DFT results

DFT (LDA) run on YScN2 (#166) finished: unit cell volume (hexagonal axes, 12 atoms) = 148.9 Å³
DFT (LDA) run on MnS (Cmc21) finished: conventional cell volume = 144.8 Å³, number of formula units Z = 4
BLYP run on PbSrZr2O6 (#123) finished: unit-cell volume = 150.2 Å³, number of atoms in the cell = 10
r2SCAN+rVV10 run on Cs2SnBr5Cl (#107) finished: unit-cell volume (18 atoms) = 614.0 Å³
SevenNet-l3i5 (machine-learned potential) run on Fe2NiB (#82) finished: unit cell volume = 304.1 Å³, number of formula units Z = 8
DFT-PBE run on In3Cu5O4 (#6) finished: unit cell volume (Z = 1) = 201.7 Å³
PET-MAD-S 1.6 (machine-learned potential) run on Cs2Li4Ac2BiSb3 (#8) finished: conventional cell volume = 826.2 Å³, number of atoms in the cell = 24, volume per atom = 34.43 Å³
DFT-PBEsol run on NbNi (#123) finished: unit-cell volume = 27.49 Å³, number of formula units Z = 1
vdW-DF3-opt2 run on IrSi3 (#186) finished: unit cell volume = 125.4 Å³, number of atoms in the cell = 8, volume per atom = 15.68 Å³
DFT-PBE run on delafossite CuInO2 (R-3m) finished: conventional cell volume (hexagonal axes) = 172.6 Å³, number of formula units Z = 3
SevenNet-0 (machine-learned potential) run on HfGeO4 (Cmmm) finished: unit cell volume = 134.4 Å³, number of atoms in the cell = 12
r2SCAN+D3(BJ)-ATM run on KP3 (#140) finished: conventional cell volume = 474.9 Å³, number of formula units Z = 4, volume per atom = 29.68 Å³
DFT-r2SCAN run on RhVO4 (I41md) finished: unit cell volume (24 atoms) = 242.9 Å³
DFT-PBEsol run on rock-salt SnTe (Fm-3m) finished: cell volume V (8 atoms) = 246.1 Å³
DFT-r2SCAN run on Pd2HfO5 (P2/m) finished: cell volume = 188.5 Å³, number of formula units Z = 2, volume per atom = 11.78 Å³
r2SCAN+rVV10 run on Rb2Li2CeS4 (#12) finished: unit cell volume = 439.9 Å³, number of atoms in the cell = 18